Simulation summary

Formula; Symmetry; Method; Result
monoclinic EuO(OH); -; r2SCAN; "average Eu Bader charge 2.09 e; average O Bader charge -1.32 e; average H Bader charge 0.55 e"
Ni5ZnAl4; P4/mmm; r2SCAN; "average Ni Bader charge -1.56 e; average Zn Bader charge 0.20 e; average Al Bader charge 1.90 e"
MgPd8Al2; Immm; r2SCAN; "average Mg Bader charge 1.61 e; average Pd Bader charge -0.68 e; average Al Bader charge 1.91 e"
C16H14CdN6; P21/c; r²SCAN+rVV10; "average Cd Bader charge 1.29 e; average C Bader charge 0.35 e; average N Bader charge -1.32 e; average H Bader charge 0.08 e"
Ba5Si2Sb; I4/mcm; r2SCAN; "average Ba Bader charge 1.10 e; average Si Bader charge -1.68 e; average Sb Bader charge -1.97 e"
YRh4Ga2; Pnma; r2SCAN; "average Y Bader charge 1.75 e; average Rh Bader charge -0.66 e; average Ga Bader charge 0.44 e"
alpha-Na2CuP2O7; -; r²SCAN+U; "average Na Bader charge 0.90 e; average Cu Bader charge 1.29 e; average P Bader charge 3.86 e; average O Bader charge -1.54 e"
Rh4PtB2; Ima2; r2SCAN; "average Rh Bader charge -0.05 e; average Pt Bader charge -0.40 e; average B Bader charge 0.30 e"
Ag2CuP2O7; C2/c; r²SCAN+U; "average Ag Bader charge 0.73 e; average Cu Bader charge 1.29 e; average P Bader charge 3.86 e; average O Bader charge -1.50 e"
Y2MgSnO6; R3; r2SCAN; "average Y Bader charge 2.24 e; average Mg Bader charge 1.76 e; average Sn Bader charge 2.51 e; average O Bader charge -1.46 e"
La3Ni2Ag4; C2/m; r2SCAN; "average La Bader charge 1.42 e; average Ni Bader charge -0.76 e; average Ag Bader charge -0.69 e"
C16H10ClCuN5O; P-1; r²SCAN+rVV10; "average Cu Bader charge 1.11 e; average C Bader charge 0.18 e; average O Bader charge -1.19 e; average N Bader charge -0.67 e; average H Bader charge 0.09 e; average Cl Bader charge -0.28 e"
LaRhPdAu; Pmmm; r2SCAN; "average La Bader charge 1.45 e; average Rh Bader charge -0.49 e; average Pd Bader charge -0.38 e; average Au Bader charge -0.58 e"
Sr4CuRu3O12; I4/mmm; r²SCAN+U; "average Sr Bader charge 1.65 e; average Cu Bader charge 1.35 e; average Ru Bader charge 2.02 e; average O Bader charge -1.17 e"
Sr2ReO3N; Cmcm; r2SCAN; "average Sr Bader charge 1.58 e; average Re Bader charge 2.26 e; average O Bader charge -1.36 e; average N Bader charge -1.33 e"
CsSrPuCl6; P-31c; r²SCAN+U; "average Cs Bader charge 0.91 e; average Sr Bader charge 1.64 e; average Pu Bader charge 2.07 e; average Cl Bader charge -0.77 e"
TiNbSi; P-62m; r2SCAN; "average Ti Bader charge 1.16 e; average Nb Bader charge 0.60 e; average Si Bader charge -1.76 e"
ScZnAl; P-6m2; r2SCAN; "average Sc Bader charge 1.43 e; average Zn Bader charge -1.64 e; average Al Bader charge 0.21 e"
Cu2SiSe3; Cmc2_1; r2SCAN; "average Cu Bader charge 0.43 e; average Si Bader charge 2.00 e; average Se Bader charge -0.95 e"
Pd4Pt; R-3m; r2SCAN; "average Pd Bader charge 0.03 e; average Pt Bader charge -0.11 e"
InCl3; C2/m; r²SCAN+rVV10; "average In Bader charge 1.74 e; average Cl Bader charge -0.58 e"
Zr8Co2RhCu; C222; r2SCAN; "average Zr Bader charge 0.83 e; average Co Bader charge -1.60 e; average Rh Bader charge -1.99 e; average Cu Bader charge -1.48 e"
Rh3Bi; Pm-3m; r2SCAN; "average Rh Bader charge -0.24 e; average Bi Bader charge 0.73 e"
CuAgZnGa; F-43m; r2SCAN; "average Cu Bader charge -0.13 e; average Ag Bader charge -0.36 e; average Zn Bader charge 0.31 e; average Ga Bader charge 0.17 e"